- Mn4Nb2O9 (space group P-3c1, no. 165): r2SCAN+U Cv (T = 50 K) 42 J/(mol K), Cv (T = 100 K) 128 J/(mol K), Cv (T = 200 K) 242 J/(mol K), Cv (T = 298 K) 297 J/(mol K), Cv (T = 600 K) 351 J/(mol K), Cv (T = 1000 K) 364 J/(mol K)
- Li9NS3 (space group Pm-3m): r2SCAN Cv (T = 50 K) 22 J/(mol K), Cv (T = 100 K) 94 J/(mol K), Cv (T = 200 K) 207 J/(mol K), Cv (T = 298 K) 259 J/(mol K), Cv (T = 600 K) 306 J/(mol K), Cv (T = 1000 K) 317 J/(mol K)
- Ni3Se4O10Cl2 (space group C2/m, no. 12): r2SCAN+U Cv (T = 50 K) 78 J/(mol K), Cv (T = 100 K) 188 J/(mol K), Cv (T = 200 K) 312 J/(mol K), Cv (T = 298 K) 372 J/(mol K), Cv (T = 600 K) 441 J/(mol K), Cv (T = 1000 K) 462 J/(mol K)
- Ni2In3 (space group P-3m1, no. 164): r2SCAN Cv (T = 50 K) 45.0 J/(mol K), Cv (T = 100 K) 90.0 J/(mol K), Cv (T = 200 K) 114.0 J/(mol K), Cv (T = 298 K) 119.5 J/(mol K), Cv (T = 600 K) 123.5 J/(mol K), Cv (T = 1000 K) 124.5 J/(mol K)
- SrScIrO6 (space group P312, no. 149): r2SCAN Cv (T = 50 K) 35.1 J/(mol K), Cv (T = 100 K) 78.3 J/(mol K), Cv (T = 200 K) 140.4 J/(mol K), Cv (T = 298 K) 174.6 J/(mol K), Cv (T = 600 K) 208.8 J/(mol K), Cv (T = 1000 K) 218.7 J/(mol K)
- Hf3GaC2 (space group P63/mmc): r2SCAN Cv (T = 50 K) 32.4 J/(mol K), Cv (T = 100 K) 70.8 J/(mol K), Cv (T = 200 K) 104.4 J/(mol K), Cv (T = 298 K) 122.4 J/(mol K), Cv (T = 600 K) 141.0 J/(mol K), Cv (T = 1000 K) 146.4 J/(mol K)
- weberite-type Sm3TaO7 (space group C2221, no. 20): r2SCAN Cv (T = 50 K) 44 J/(mol K), Cv (T = 100 K) 102 J/(mol K), Cv (T = 200 K) 180 J/(mol K), Cv (T = 298 K) 220 J/(mol K), Cv (T = 600 K) 257 J/(mol K), Cv (T = 1000 K) 268 J/(mol K)
- ScAl3N4 (space group Cm, no. 8): r2SCAN Cv (T = 50 K) 5.6 J/(mol K), Cv (T = 100 K) 29.6 J/(mol K), Cv (T = 200 K) 87.2 J/(mol K), Cv (T = 298 K) 128.0 J/(mol K), Cv (T = 600 K) 176.0 J/(mol K), Cv (T = 1000 K) 190.4 J/(mol K)
- Fe7Co (space group Im-3m, no. 229): r2SCAN Cv (T = 50 K) 22.4 J/(mol K), Cv (T = 100 K) 92.0 J/(mol K), Cv (T = 200 K) 160.0 J/(mol K), Cv (T = 298 K) 180.0 J/(mol K), Cv (T = 600 K) 194.4 J/(mol K), Cv (T = 1000 K) 197.6 J/(mol K)
- Sr5Sb3 (space group P63/mcm, no. 193): r2SCAN+rVV10 Cv (T = 50 K) 111.2 J/(mol K), Cv (T = 100 K) 168.0 J/(mol K), Cv (T = 200 K) 190.4 J/(mol K), Cv (T = 298 K) 195.2 J/(mol K), Cv (T = 600 K) 198.4 J/(mol K), Cv (T = 1000 K) 199.2 J/(mol K)
- Ga (space group Cmce): r2SCAN Cv (T = 50 K) 10.2 J/(mol K), Cv (T = 100 K) 18.3 J/(mol K), Cv (T = 200 K) 22.9 J/(mol K), Cv (T = 298 K) 24.0 J/(mol K), Cv (T = 600 K) 24.7 J/(mol K), Cv (T = 1000 K) 24.9 J/(mol K); vs measured: heat capacity = 26.3 J/(mol K) (orthorhombic)
- Na3Al(HPO4)(PO4)(OH) (space group C2/m): r2SCAN Cv (T = 50 K) 39 J/(mol K), Cv (T = 100 K) 107 J/(mol K), Cv (T = 200 K) 207 J/(mol K), Cv (T = 298 K) 267 J/(mol K), Cv (T = 600 K) 354 J/(mol K), Cv (T = 1000 K) 388 J/(mol K)
- CuMnHfSe4 (space group Imma, no. 74): r2SCAN Cv (T = 50 K) 66.5 J/(mol K), Cv (T = 100 K) 125.3 J/(mol K), Cv (T = 200 K) 159.6 J/(mol K), Cv (T = 298 K) 167.3 J/(mol K), Cv (T = 600 K) 172.9 J/(mol K), Cv (T = 1000 K) 173.6 J/(mol K)
- SrWN3 (space group P1, no. 1): r2SCAN Cv (T = 50 K) 19.5 J/(mol K), Cv (T = 100 K) 44.5 J/(mol K), Cv (T = 200 K) 75.5 J/(mol K), Cv (T = 298 K) 92.5 J/(mol K), Cv (T = 600 K) 113.5 J/(mol K), Cv (T = 1000 K) 120.0 J/(mol K)
- Gd6MoO12 (space group R-3, no. 148): r2SCAN Cv (T = 50 K) 74 J/(mol K), Cv (T = 100 K) 177 J/(mol K), Cv (T = 200 K) 315 J/(mol K), Cv (T = 298 K) 384 J/(mol K), Cv (T = 600 K) 446 J/(mol K), Cv (T = 1000 K) 464 J/(mol K)
- orthorhombic CoSe2 (space group Pnnm): r2SCAN Cv (T = 50 K) 15.9 J/(mol K), Cv (T = 100 K) 45.0 J/(mol K), Cv (T = 200 K) 65.1 J/(mol K), Cv (T = 298 K) 70.2 J/(mol K), Cv (T = 600 K) 73.5 J/(mol K), Cv (T = 1000 K) 74.4 J/(mol K); vs measured: CoSe2 (Pa-3): heat capacity = 75.6 J/(mol K) (298 K, slightly extrapolated from data up to 282 K, read from graph)
- Sr4AlRuO8 (space group Cmmm, no. 65): r2SCAN Cv (T = 50 K) 43 J/(mol K), Cv (T = 100 K) 126 J/(mol K), Cv (T = 200 K) 231 J/(mol K), Cv (T = 298 K) 281 J/(mol K), Cv (T = 600 K) 329 J/(mol K), Cv (T = 1000 K) 342 J/(mol K)
- V3MoS8 (space group Cm, no. 8): r2SCAN+rVV10 Cv (T = 50 K) 30 J/(mol K), Cv (T = 100 K) 106 J/(mol K), Cv (T = 200 K) 214 J/(mol K), Cv (T = 298 K) 254 J/(mol K), Cv (T = 600 K) 287 J/(mol K), Cv (T = 1000 K) 295 J/(mol K)
- Ga2SeS2 (space group I41md, no. 109): r2SCAN+rVV10 Cv (T = 50 K) 34.5 J/(mol K), Cv (T = 100 K) 65.5 J/(mol K), Cv (T = 200 K) 100.5 J/(mol K), Cv (T = 298 K) 112.5 J/(mol K), Cv (T = 600 K) 121.5 J/(mol K), Cv (T = 1000 K) 123.5 J/(mol K)
- AuGaS2 (space group Cc, no. 9): r2SCAN Cv (T = 50 K) 32.8 J/(mol K), Cv (T = 100 K) 56.0 J/(mol K), Cv (T = 200 K) 81.2 J/(mol K), Cv (T = 298 K) 90.4 J/(mol K), Cv (T = 600 K) 97.2 J/(mol K), Cv (T = 1000 K) 98.8 J/(mol K)
- Sc4O (space group Cmce): r2SCAN Cv (T = 50 K) 19.5 J/(mol K), Cv (T = 100 K) 61.5 J/(mol K), Cv (T = 200 K) 100.5 J/(mol K), Cv (T = 298 K) 112.5 J/(mol K), Cv (T = 600 K) 121.5 J/(mol K), Cv (T = 1000 K) 123.5 J/(mol K)
- Rb3SbS3 (space group P213, no. 198): r2SCAN+rVV10 Cv (T = 50 K) 86.1 J/(mol K), Cv (T = 100 K) 129.5 J/(mol K), Cv (T = 200 K) 158.2 J/(mol K), Cv (T = 298 K) 166.6 J/(mol K), Cv (T = 600 K) 172.2 J/(mol K), Cv (T = 1000 K) 173.6 J/(mol K)
- Cs2HfF6 (space group P-3m1, no. 164): r2SCAN Cv (T = 50 K) 86.4 J/(mol K), Cv (T = 100 K) 135.9 J/(mol K), Cv (T = 200 K) 180.0 J/(mol K), Cv (T = 298 K) 199.8 J/(mol K), Cv (T = 600 K) 217.8 J/(mol K), Cv (T = 1000 K) 221.4 J/(mol K)
- K2PrBr5 (space group Pnma, no. 62): r2SCAN+rVV10 Cv (T = 50 K) 107.2 J/(mol K), Cv (T = 100 K) 165.6 J/(mol K), Cv (T = 200 K) 189.6 J/(mol K), Cv (T = 298 K) 195.2 J/(mol K), Cv (T = 600 K) 198.4 J/(mol K), Cv (T = 1000 K) 199.2 J/(mol K)
- Ba2HOAt (space group C2/m, no. 12): r2SCAN+rVV10 Cv (T = 50 K) 52.0 J/(mol K), Cv (T = 100 K) 74.5 J/(mol K), Cv (T = 200 K) 93.0 J/(mol K), Cv (T = 298 K) 103.0 J/(mol K), Cv (T = 600 K) 117.0 J/(mol K), Cv (T = 1000 K) 121.5 J/(mol K)
- MgMnTiS4 (space group Imma, no. 74): r2SCAN Cv (T = 50 K) 34.3 J/(mol K), Cv (T = 100 K) 88.9 J/(mol K), Cv (T = 200 K) 141.4 J/(mol K), Cv (T = 298 K) 158.2 J/(mol K), Cv (T = 600 K) 170.1 J/(mol K), Cv (T = 1000 K) 172.9 J/(mol K)
- Cd2Sn2AsP3 (space group C2, no. 5): r2SCAN+rVV10 Cv (T = 50 K) 65.6 J/(mol K), Cv (T = 100 K) 116.0 J/(mol K), Cv (T = 200 K) 166.4 J/(mol K), Cv (T = 298 K) 183.2 J/(mol K), Cv (T = 600 K) 195.2 J/(mol K), Cv (T = 1000 K) 197.6 J/(mol K)
- Li8PuO6 (space group R-3, no. 148): r2SCAN Cv (T = 50 K) 24 J/(mol K), Cv (T = 100 K) 86 J/(mol K), Cv (T = 200 K) 210 J/(mol K), Cv (T = 298 K) 279 J/(mol K), Cv (T = 600 K) 345 J/(mol K), Cv (T = 1000 K) 363 J/(mol K)
- Ba2HfOS3 (space group Immm): r2SCAN Cv (T = 50 K) 54.6 J/(mol K), Cv (T = 100 K) 106.4 J/(mol K), Cv (T = 200 K) 147.7 J/(mol K), Cv (T = 298 K) 160.3 J/(mol K), Cv (T = 600 K) 170.8 J/(mol K), Cv (T = 1000 K) 172.9 J/(mol K)
- KCu2(SO4)2(OH)2 (space group C2/m): r2SCAN Cv (T = 50 K) 56 J/(mol K), Cv (T = 100 K) 122 J/(mol K), Cv (T = 200 K) 211 J/(mol K), Cv (T = 298 K) 267 J/(mol K), Cv (T = 600 K) 352 J/(mol K), Cv (T = 1000 K) 388 J/(mol K)
- FeSeS (space group Pmn21, no. 31): r2SCAN Cv (T = 50 K) 6.0 J/(mol K), Cv (T = 100 K) 27.3 J/(mol K), Cv (T = 200 K) 54.9 J/(mol K), Cv (T = 298 K) 64.8 J/(mol K), Cv (T = 600 K) 72.0 J/(mol K), Cv (T = 1000 K) 73.8 J/(mol K)
- SrMn(SeO4)2 (space group R-3): r2SCAN+U Cv (T = 50 K) 56 J/(mol K), Cv (T = 100 K) 116 J/(mol K), Cv (T = 200 K) 186 J/(mol K), Cv (T = 298 K) 223 J/(mol K), Cv (T = 600 K) 272 J/(mol K), Cv (T = 1000 K) 289 J/(mol K)